Simulation summary

[r2SCAN meta-GGA] tetragonal SrNiSi (#129), neutral Ni self-interstitial, 24-atom cell: DOS near EF (about ±0.4 eV) = 0.598 states/eV per atom
[r2SCAN meta-GGA] orthorhombic AgAu3Ga3 (#42): DOS near EF (about ±0.4 eV) = 0.349 states/eV per atom
[r²SCAN+rVV10] triclinic LaNiCu11 (#2): DOS near EF (about ±0.4 eV) = 0.359 states/eV per atom
[r2SCAN meta-GGA] Zr5P2Se4 (C2/m), neutral P-on-Se antisite (6-fold site), 33-atom cell: DOS near EF (about ±0.4 eV) = 0.358 states/eV per atom
[DFT-LDA] orthorhombic PdPtS4 (#43): DOS near EF (about ±0.4 eV) = 0.514 states/eV per atom
[r2SCAN meta-GGA] trigonal Zr6PdTe2 (#157), neutral vacant Zr site (12-fold site), 27-atom cell: DOS near EF (about ±0.4 eV) = 0.723 states/eV per atom
[r2SCAN meta-GGA] hexagonal Ta5MoN6 (#189): DOS near EF (about ±0.4 eV) = 0.242 states/eV per atom
[r2SCAN meta-GGA] hexagonal Ti2Sn (#194), Pd incorporated on the Sn sublattice, 25% Pd: DOS near EF (about ±0.4 eV) = 1.119 states/eV per atom
[r2SCAN meta-GGA] anti-CdCl2-type Y2C: DOS near EF (about ±0.4 eV) = 0.689 states/eV per atom
[DFT (PBEsol)] Ruddlesden–Popper Sr4Cr3O10, -1.6% biaxial strain in the (001) plane (remark: not the ground state): DOS near EF (about ±0.4 eV) = 0.437 states/eV per atom, spin polarization around the Fermi energy = 78.33 %, maximum spin magnetic moment on a single atom = 1.805 μ_B, energy relative to the unstrained structure = 5.793 meV atom⁻¹, average of the two in-plane principal stresses (tension taken as positive) = -5.257 GPa
[MS0] Pt3Al (Pm-3m), Pd substituting for Al, 25% Pd: DOS near EF (about ±0.4 eV) = 0.783 states/eV per atom
[DFT-LDA] AlB2-type MgB2 (#191): DOS near EF (about ±0.4 eV) = 0.226 states/eV per atom
[LDA+SOC] orthorhombic Pt2B (#58): DOS near EF (about ±0.4 eV) = 0.334 states/eV per atom
[N12] tetragonal Be12Au (#139), In incorporated on the Au sublattice, 1 in 4: DOS near EF (about ±0.4 eV) = 0.250 states/eV per atom
[r2SCAN meta-GGA] Pt3Pd3Ag3In2Ga (Cmm2): DOS near EF (about ±0.4 eV) = 0.282 states/eV per atom
[r2SCAN meta-GGA] tetragonal Ta2Ir12AlGa (#139), on the lattice of Ta2Co12AlGa: DOS near EF (about ±0.4 eV) = 0.462 states/eV per atom